Computed values

SrCu$_{3}$Cr$_{4}$O$_{12}$ [Im$\bar{3}$, No. 204] | r²SCAN+U | shear modulus: 122 GPa | Young's modulus: 310 GPa | Poisson's coefficient ν: 0.27 | crystal density: 5.84 g cm⁻³ | bulk modulus B: 222 GPa | universal elastic anisotropy index: 0.05
ZrCoGe [P$\bar{6}$2m, No. 189] | DFT (r2SCAN) | shear modulus: 88 GPa | Young's modulus: 221 GPa